ScAlO3 perovskite (space group Pnma), Cl on O's site, site 4c at 0.46 0.25 0.62 by r²SCAN with HSE06 band edges (remark: further charges may be stable) -> zero phonon line (hole capture at charge 0) 5.64 eV, relaxation energy (hole capture at charge 0) 0.86 eV, mean phonon energy (hole capture at charge 0) 70 meV, lower bound on the Huang Rhys factor (hole capture at charge 0) 12.4, classical barrier to nonradiative capture (hole capture at charge 0) 6.62 eV, emission peak if radiative (hole capture at charge 0) 4.77 eV
hexagonal Se4 Te2 W3 (space group P-6m2), point defect V_Se, 2g site at (0, 0, 0.25) by r²SCAN+rVV10 with HSE06 band edges (remark: further charges may be stable) -> zero phonon line (hole capture at charge -1) 0.82 eV, relaxation energy (hole capture at charge -1) 0.11 eV, mean phonon energy (hole capture at charge -1) 17 meV, lower bound on the Huang Rhys factor (hole capture at charge -1) 6.5, classical barrier to nonradiative capture (hole capture at charge -1) 1.18 eV, emission peak if radiative (hole capture at charge -1) 0.71 eV
tetragonal SrWO4 (strontium tungstate) (space group P4/nbm), point defect V_O by r²SCAN with HSE06 band edges -> zero phonon line (hole capture at charge +1) 2.83 eV, relaxation energy (hole capture at charge +1) 1.41 eV, mean phonon energy (hole capture at charge +1) 50 meV, lower bound on the Huang Rhys factor (hole capture at charge +1) 28.2, classical barrier to nonradiative capture (hole capture at charge +1) 0.36 eV, emission peak if radiative (hole capture at charge +1) 1.42 eV
monoclinic hafnium oxide, point defect Ce_Hf by r²SCAN with HSE06 band edges (remark: further charges may be stable) -> zero phonon line (hole capture at charge -1) 3.72 eV, relaxation energy (hole capture at charge -1) 0.89 eV, mean phonon energy (hole capture at charge -1) 76 meV, lower bound on the Huang Rhys factor (hole capture at charge -1) 11.6, emission peak if radiative (hole capture at charge -1) 2.83 eV
tetragonal K2SeBr6 (potassium hexabromoselenate) (space group P4/mnc), point defect S_Br, on the 4e position, fractional coordinates 0, 0, 0.24 by r²SCAN+rVV10 with HSE06 band edges -> zero phonon line (electron capture at charge 0) 1.32 eV, relaxation energy (electron capture at charge 0) 0.97 eV, mean phonon energy (electron capture at charge 0) 20 meV, lower bound on the Huang Rhys factor (electron capture at charge 0) 49.7, classical barrier to nonradiative capture (electron capture at charge 0) 0.03 eV
monoclinic Cs1 Ga1 Se3 (space group P21/c), point defect Sb_Se, on the 4e position, fractional coordinates 0.05, 0.68, 0.86 by r²SCAN+rVV10 with HSE06 band edges (remark: further charges may be stable) -> zero phonon line (electron capture at charge 0) 1.86 eV, relaxation energy (electron capture at charge 0) 1.05 eV, mean phonon energy (electron capture at charge 0) 11 meV, lower bound on the Huang Rhys factor (electron capture at charge 0) 93.6, classical barrier to nonradiative capture (electron capture at charge 0) 0.16 eV, emission peak if radiative (electron capture at charge 0) 0.81 eV
monoclinic LuNbO4 (lutetium niobate) (space group P2/c), point defect W_Nb by r²SCAN with HSE06 band edges (remark: further charges may be stable) -> zero phonon line (hole capture at charge 0) 3.72 eV, relaxation energy (hole capture at charge 0) 0.86 eV, mean phonon energy (hole capture at charge 0) 84 meV, lower bound on the Huang Rhys factor (hole capture at charge 0) 10.3, classical barrier to nonradiative capture (hole capture at charge 0) 2.37 eV, emission peak if radiative (hole capture at charge 0) 2.86 eV
rhombohedral As4 Ga4 S1 Zn1 (space group R3m), vanadium substitutional on Zn by r²SCAN with HSE06 band edges -> zero phonon line (electron capture at charge +1) 1.05 eV, relaxation energy (electron capture at charge +1) 0.28 eV, mean phonon energy (electron capture at charge +1) 28 meV, lower bound on the Huang Rhys factor (electron capture at charge +1) 10.2, classical barrier to nonradiative capture (electron capture at charge +1) 0.51 eV, emission peak if radiative (electron capture at charge +1) 0.76 eV
rhombohedral Mo1 O12 Sc6 (space group R-3), point defect Mo_Sc by r²SCAN with HSE06 band edges (remark: further charges may be stable) -> zero phonon line (hole capture at charge +2) 2.87 eV, relaxation energy (hole capture at charge +2) 0.96 eV, mean phonon energy (hole capture at charge +2) 74 meV, lower bound on the Huang Rhys factor (hole capture at charge +2) 13.0, classical barrier to nonradiative capture (hole capture at charge +2) 0.95 eV, emission peak if radiative (hole capture at charge +2) 1.91 eV
Zn4Se3S (space group P-43m), interstitial S by HSE -> zero phonon line (electron capture at charge +1) 1.94 eV, mean phonon energy (electron capture at charge +1) 39 meV
trigonal Fr3 Lu1 O8 P2 (space group P-3m1), point defect Ca_Lu by r²SCAN with HSE06 band edges (remark: further charges may be stable) -> zero phonon line (electron capture at charge 0) 4.66 eV, relaxation energy (electron capture at charge 0) 1.24 eV, mean phonon energy (electron capture at charge 0) 72 meV, classical barrier to nonradiative capture (electron capture at charge 0) 2.37 eV, emission peak if radiative (electron capture at charge 0) 3.42 eV, emission width at 300 K (electron capture at charge 0) 0.75 eV
trigonal yttrium oxyfluoride, point defect Ru_i by DD-RSH-CAM (remark: further charges may be stable) -> zero phonon line (hole capture at charge +1) 5.14 eV, relaxation energy (hole capture at charge +1) 1.64 eV, mean phonon energy (hole capture at charge +1) 57 meV, lower bound on the Huang Rhys factor (hole capture at charge +1) 28.8, classical barrier to nonradiative capture (hole capture at charge +1) 1.88 eV, emission peak if radiative (hole capture at charge +1) 3.51 eV
Dy2O3 (space group Ia-3), As on Dy's site, site 8a at 0 0 0 by r²SCAN with HSE06 band edges -> zero phonon line (hole capture at charge -2) 3.91 eV, relaxation energy (hole capture at charge -2) 1.09 eV, mean phonon energy (hole capture at charge -2) 45 meV, lower bound on the Huang Rhys factor (hole capture at charge -2) 24.2, classical barrier to nonradiative capture (hole capture at charge -2) 1.83 eV, emission peak if radiative (hole capture at charge -2) 2.82 eV
3R-AgScO2, point defect Mn_Sc by r²SCAN with HSE06 band edges -> zero phonon line (electron capture at charge +1) 1.77 eV
ZnInGaO4 (space group R3m), V on Ga's site by DD-RSH-CAM -> zero phonon line (hole capture at charge 0) 2.71 eV, relaxation energy (hole capture at charge 0) 1.33 eV, mean phonon energy (hole capture at charge 0) 78 meV, lower bound on the Huang Rhys factor (hole capture at charge 0) 17.0, emission peak if radiative (hole capture at charge 0) 1.38 eV
cubic Al1 As8 Ga7 (space group F-43m), point defect V_As, on the 16e position, fractional coordinates 0.88, 0.88, 0.88 by r²SCAN with HSE06 band edges (remark: further charges may be stable) -> zero phonon line (electron capture at charge 0) 0.76 eV, mean phonon energy (electron capture at charge 0) 15 meV
cubic N12 P6 S1 Zn4 (space group I-43m), point defect F_S by r²SCAN with HSE06 band edges (remark: further charges may be stable) -> zero phonon line (hole capture at charge -1) 3.37 eV, relaxation energy (hole capture at charge -1) 1.48 eV, mean phonon energy (hole capture at charge -1) 34 meV, lower bound on the Huang Rhys factor (hole capture at charge -1) 43.0, classical barrier to nonradiative capture (hole capture at charge -1) 0.60 eV, emission peak if radiative (hole capture at charge -1) 1.89 eV
GaAlN2 (space group I-42d), C on N's site by r²SCAN with HSE06 band edges -> zero phonon line (electron capture at charge 0) 2.72 eV, relaxation energy (electron capture at charge 0) 0.65 eV, mean phonon energy (electron capture at charge 0) 73 meV, lower bound on the Huang Rhys factor (electron capture at charge 0) 8.9, classical barrier to nonradiative capture (electron capture at charge 0) 1.66 eV, emission peak if radiative (electron capture at charge 0) 2.07 eV
cubic Hg1 Mg3 S4 (space group P-43m), point defect S_Hg by r²SCAN with HSE06 band edges -> zero phonon line (electron capture at charge +1) 2.02 eV, relaxation energy (electron capture at charge +1) 0.77 eV, mean phonon energy (electron capture at charge +1) 31 meV, lower bound on the Huang Rhys factor (electron capture at charge +1) 24.6, classical barrier to nonradiative capture (electron capture at charge +1) 0.50 eV, emission peak if radiative (electron capture at charge +1) 1.25 eV
triclinic As2Se3 (arsenic triselenide) (space group P-1), point defect As_i by r²SCAN+rVV10 with HSE06 band edges -> zero phonon line (hole capture at charge -1) 0.95 eV, relaxation energy (hole capture at charge -1) 0.18 eV, mean phonon energy (hole capture at charge -1) 20 meV, lower bound on the Huang Rhys factor (hole capture at charge -1) 9.3, classical barrier to nonradiative capture (hole capture at charge -1) 0.82 eV, emission peak if radiative (hole capture at charge -1) 0.77 eV
Ba2TiS4 (space group P21/m), Nb on Ti's site by r²SCAN+rVV10 with HSE06 band edges (remark: further charges may be stable) -> zero phonon line (hole capture at charge 0) 2.46 eV, relaxation energy (hole capture at charge 0) 0.53 eV, mean phonon energy (hole capture at charge 0) 33 meV, emission peak if radiative (hole capture at charge 0) 1.94 eV
monoclinic Pb(OH)Cl (lead hydroxychloride) (space group C2/m), point defect S_O by r²SCAN+rVV10 with HSE06 band edges -> zero phonon line (electron capture at charge +1) 2.91 eV, relaxation energy (electron capture at charge +1) 1.19 eV, mean phonon energy (electron capture at charge +1) 44 meV, lower bound on the Huang Rhys factor (electron capture at charge +1) 26.8, classical barrier to nonradiative capture (electron capture at charge +1) 0.62 eV, emission peak if radiative (electron capture at charge +1) 1.72 eV
monoclinic Al7 N8 Y1 (space group Cm), point defect N_Al, Wyck. 4b, frac. coords. 0.25 0.26 0.51 by r²SCAN with HSE06 band edges (remark: further charges may be stable) -> zero phonon line (hole capture at charge -1) 2.47 eV, relaxation energy (hole capture at charge -1) 0.47 eV, mean phonon energy (hole capture at charge -1) 140 meV, classical barrier to nonradiative capture (hole capture at charge -1) 2.09 eV, emission peak if radiative (hole capture at charge -1) 1.99 eV, emission width at 300 K (hole capture at charge -1) 0.61 eV
monoclinic Ag5 Ba2 La1 S6 (space group C2/m), point defect V_S, Wyckoff position 4i (0.41, 0, 0.26) by r²SCAN with HSE06 band edges (remark: further charges may be stable; From another starting structure this defect rearranged the whole cell, so a lower form exists, its energies are upper limits, and its levels may be wrong) -> zero phonon line (electron capture at charge +2) 1.25 eV, relaxation energy (electron capture at charge +2) 0.76 eV, mean phonon energy (electron capture at charge +2) 12 meV, lower bound on the Huang Rhys factor (electron capture at charge +2) 63.2, classical barrier to nonradiative capture (electron capture at charge +2) 0.08 eV, emission peak if radiative (electron capture at charge +2) 0.49 eV